First-principles data

Q: What does r2SCAN+rVV10 give for La5RhTe4 (No. 194)?
A: The total spin moment is 0.00 μB/formula unit.

Q: What does r2SCAN+U give for Cu3Al4O8 (No. 14) (remark: the magnetic order is undecided)?
A: The total spin moment is 0.00 μB/formula unit.

Q: What does r²SCAN give for Gd3Al (No. 221)?
A: The total spin moment is 23.19 μB/formula unit.

Q: What does r²SCAN give for IrP (Pnma)?
A: The total spin moment is 0.00 μB/formula unit.

Task: estimate the PBE+U result for EuCrPb3 (No. 57) (remark: another spin order may be lower).
Answer: total spin moment 4.04 μB/formula unit

Q: What does r²SCAN give for Hf2SbAs (No. 38) (remark: the magnetic order is undecided)?
A: The total spin moment is 0.1 μB/formula unit.

Task: estimate the HSE06 result for nickel tungstate (NiWO4) (No. 2) (remark: not the ground state).
Answer: total spin moment 2.00 μB/formula unit

Q: What does r²SCAN give for LiTiO2 (No. 141)?
A: The total spin moment is 0.00 μB/formula unit.

Task: estimate the r2SCAN+D4 result for Hg2AuS2F (C2).
Answer: total spin moment 0.00 μB/formula unit

Q: What does r²SCAN give for MgNi11 (C2/m)?
A: The total spin moment is 7.02 μB/formula unit.

Task: estimate the GGA-PBEsol result for MnCo3B2 (Fmm2).
Answer: total spin moment 5.10 μB/formula unit

Q: What does vdW-DF-cx give for TiNiAu (No. 129)?
A: The total spin moment is 0.00 μB/formula unit.

Task: estimate the HSE06+D3(BJ) result for VSnSSe3 (Pm) (remark: another spin order may be lower).
Answer: total spin moment 1.00 μB/formula unit

Task: estimate the WC result for Ni3IrPt4 (No. 139).
Answer: total spin moment 2.82 μB/formula unit

Task: estimate the r²SCAN result for Zn2Sn2Sb3N (No. 5).
Answer: total spin moment 0.00 μB/formula unit

Task: estimate the r2SCAN+rVV10 result for LaCu4GeP2 (No. 129).
Answer: total spin moment 0.00 μB/formula unit

Q: What does r2SCAN+U give for GeV2O4(OH)2 (No. 62)?
A: The total spin moment is 0.00 μB/formula unit.

Q: What does r2SCAN+rVV10 give for Mg2TeSe (No. 194)?
A: The total spin moment is 0.00 μB/formula unit.

Q: What does PW91 give for TiBiFe2O6 (R3)?
A: The total spin moment is 0.11 μB/formula unit.

Task: estimate the GGA-PBE result for BaPb3 (Pm-3m).
Answer: total spin moment 0.00 μB/formula unit

Q: What does r²SCAN give for ErBrF2 (No. 136) (remark: 4f moments left out)?
A: The total spin moment is 0.00 μB/formula unit.

Task: estimate the r²SCAN result for CoIr2Si4 (C2/m).
Answer: total spin moment 0.47 μB/formula unit

Q: What does r²SCAN give for Ba5TaMo4O9F21 (P1)?
A: The total spin moment is 0.00 μB/formula unit.

Q: What does GGA-PBE give for Sr2Os3B5 (C2)?
A: The total spin moment is 0.00 μB/formula unit.

Task: estimate the r2SCAN+U result for MnVAsO6 (No. 149).
Answer: total spin moment 5.00 μB/formula unit

Task: estimate the r2SCAN+rVV10 result for neodymium cuprate (Nd2CuO4) (No. 139) (remark: other calculations of this phase find no net moment).
Answer: total spin moment 5.80 μB/formula unit

Q: What does r²SCAN give for NiZnMn4O8 (No. 12) (remark: another spin order may be lower)?
A: The total spin moment is 2.00 μB/formula unit.

Task: estimate the r²SCAN result for Pd3Tl (P63/mmc).
Answer: total spin moment 0.00 μB/formula unit

Q: What does r²SCAN give for CsPb2F5 (I4/mcm)?
A: The total spin moment is 0.00 μB/formula unit.

Task: estimate the r2SCAN+rVV10 result for CsCl-type lanthanum arsenide.
Answer: total spin moment 0.00 μB/formula unit

Task: estimate the r²SCAN result for Ba2GaGeN (No. 11).
Answer: total spin moment 0.00 μB/formula unit

Q: What does r2SCAN+rVV10 give for PdBr2 (R-3m)?
A: The total spin moment is 0.00 μB/formula unit.